First-principles data

Ca-Au-Al compound CaAu2Al (Pnma) by r²SCAN → cell volume V 327.0 Å³, number of formula units Z 4
cesium cadmium zinc oxide Cs2CdZnO3 (Pc) by PBEsol → unit cell volume 257.8 Å³, number of atoms in the cell 14, volume per atom 18.41 Å³
ordered Zn0.25Cd0.75S (P-43m) by Stillinger-Weber (force field) → cell volume V 188.3 Å³, number of atoms in the cell 8
RbSc13Hf6S32 (P2/m) by r2SCAN+rVV10 → conventional cell volume 1207 Å³, number of formula units Z 1, volume per atom 23.21 Å³